Task: estimate the HSE06 with spin-orbit coupling result for Ge2Te3 in P-31m.
Answer: SOC-induced band gap narrowing (HSE06) 0.00 eV and non-SOC HSE06 bandgap 0.00 eV